First-principles data

crystal, theory, remark, result, measured
tetragonal FePd (100)/α-Li₃N (10-10) interface, r²SCAN+rVV10, this method failed a lab check: work of separation, work of separation 1.24 J/m², -
monoclinic ScNbO₄ (110)/pyrochlore Ca₂Ta₂O₇ (110) interface, r²SCAN+rVV10, -, work of separation 1.16 J/m²; shortest distance across 1.99 Å; interface dipole 0.58 eV, -
tetragonal ZrO₂ (101)/rhombohedral GeSb₂Te₄ (0001) interface, r²SCAN+rVV10, -, work of separation 0.371 J/m²; shortest distance across 2.97 Å; interface dipole 0.133 eV, -
"hexagonal Mg (0001)/hexagonal Hf (0001) interface, fit 2", r²SCAN+rVV10, -, work of separation 2.38 J/m²; shortest distance across 2.94 Å; contact potential -0.737 eV, -
half-Heusler LiZnN (110)/orthorhombic GeS (100) interface, r²SCAN+rVV10, -, work of separation 1.19 J/m²; shortest distance across 1.93 Å; interface dipole -0.75 eV, -
R-3m Ti5Al2C3(0001) on P63/mmc Ta2GaC(0001), r²SCAN+rVV10, -, work of separation 5.28 J/m²; shortest distance across 3.00 Å; contact potential -0.301 eV, -
P-6m2 NbN(10-10) on Im-3m Fe(100), r²SCAN+rVV10, -, work of separation 2.87 J/m²; shortest distance across 2.12 Å; contact potential 1.82 eV, -
two-layer InOBr slab, r²SCAN+rVV10, -, work of separation 0.221 J/m²; shear stiffness 14.8 GPa/nm; gap between the layers' outermost nuclei 2.78 Å, -
"fcc Ag (100)/AlB2-type YSi₂ (11-20) interface, fit 3", r²SCAN+rVV10, -, work of separation 1.56 J/m²; shortest distance across 2.51 Å; contact potential 0.542 eV, -
cubic HfRu (100)/rock-salt MgO (100) interface, r²SCAN+rVV10, this method failed a lab check: work of separation, work of separation 1.38 J/m², -
R-3m LiRhO2(0001) on Pm-3m SrTiO3(110), r²SCAN+rVV10, -, work of separation 0.937 J/m²; shortest distance across 1.81 Å; interface dipole -1.17 eV, -
Cu (111) on top of MgO (110), r²SCAN+rVV10, this method failed a lab check: a work of adhesion's change between two substrates, work of separation 1.76 J/m²; work of adhesion (at most twice the metal's surface energy) 1.76 J/m²; contact angle 93 degrees, Cu on MgO: work of adhesion = 0.63 J/m² (liquid metal containing dissolved oxygen)
Fd-3m LuIr2(111) on P21/m TiS3(10-1), r²SCAN+rVV10, this method failed a lab check: work of separation, work of separation 2.80 J/m², -
RuAl (110) on top of tetragonal zirconia-type HfO₂ (001), r²SCAN+rVV10, this method failed a lab check: a work of adhesion's change between two substrates, work of separation 1.52 J/m²; work of adhesion (at most twice the metal's surface energy) 1.52 J/m²; contact angle 116 degrees, -
tetragonal MgF₂ (110)/cubic InP (110) interface, r²SCAN+rVV10, -, work of separation 0.313 J/m²; shortest distance across 2.37 Å; interface dipole -0.00102 eV, -
tetragonal MoSi₂ (101)/tetragonal W₂B (211) interface, r²SCAN+rVV10, -, work of separation 4.40 J/m²; shortest distance across 2.02 Å; contact potential 0.272 eV, -
TiO₂ (100) [P4₂/mnm]/cubic ZnSe (100) interface, r²SCAN+rVV10, -, work of separation 0.28 J/m²; shortest distance across 2.09 Å; interface dipole -0.15 eV, -
hexagonal AlN (10-10)/orthorhombic ScAlO₃ (110) interface, r²SCAN+rVV10, -, work of separation 2.78 J/m²; shortest distance across 1.73 Å; interface dipole 0.151 eV, -
bcc Li (110)/monoclinic In₆S₇ (001) interface, r²SCAN+rVV10, this method failed a lab check: work of separation, work of separation 1.82 J/m², -
orthorhombic Ni₃B (001)/tetragonal Cr₅B₃ (112) interface, r²SCAN+rVV10, -, work of separation 5.28 J/m²; shortest distance across 1.93 Å; contact potential 0.16 eV, -
tetragonal Mo₃B₂ (100)/tetragonal NaMgAs (001) interface, r²SCAN+rVV10, this method failed a lab check: work of separation, work of separation 1.42 J/m², -
"P63/mmc Ti(10-10) on P21/c ZrO2(11-1), fit 3", r²SCAN+rVV10, this method failed a lab check: work of separation, work of separation 2.67 J/m², -
pyrochlore Bi₂Ir₂O₇ (110)/cubic CdSe (110) interface, r²SCAN+rVV10, this method failed a lab check: work of separation, work of separation 0.683 J/m², -
tetragonal AgYTe₂ (100)/orthorhombic MgGeN₂ (100) interface, r²SCAN+rVV10, -, work of separation 1.15 J/m²; shortest distance across 2.10 Å; interface dipole 1.01 eV, -
"hexagonal BN (0001)/cubic ScNiSb (110) interface, fit 2", r²SCAN+rVV10, -, work of separation 0.361 J/m²; shortest distance across 3.31 Å; interface dipole -0.676 eV, -
orthorhombic PbZrO₃ (011)/TiO₂ (100) [P4₂/mnm] interface, r²SCAN+rVV10, -, work of separation 1.04 J/m²; shortest distance across 1.75 Å; interface dipole -0.959 eV, -
rock-salt NdS (100)/orthorhombic Ta₃N₅ (001) interface, r²SCAN+rVV10, this method failed a lab check: work of separation, work of separation 1.77 J/m², -
hexagonal Ta₂GaC (0001)/β-WP₂ (010) interface, r²SCAN+rVV10, -, work of separation 3.40 J/m²; shortest distance across 2.36 Å; contact potential 0.13 eV, -
P63mc BeO(10-10) on P42/nmc HgI2(001), r²SCAN+rVV10, -, work of separation 0.34 J/m²; shortest distance across 2.98 Å; interface dipole 0.53 eV, -
tetragonal Zr₂Si (211)/rock-salt LiF (100) interface, r²SCAN+rVV10, this method failed a lab check: work of separation, work of separation 0.532 J/m², -
"cubic NaBr (100)/cubic GaAs (100) interface, fit 2", r²SCAN+rVV10, -, work of separation 0.417 J/m²; shortest distance across 3.05 Å; interface dipole -0.631 eV, -
rhombohedral InGaZnO₄ (11-20)/orthorhombic InS (010) interface, r²SCAN+rVV10, -, work of separation 1.51 J/m²; shortest distance across 2.19 Å; interface dipole -2.08 eV, -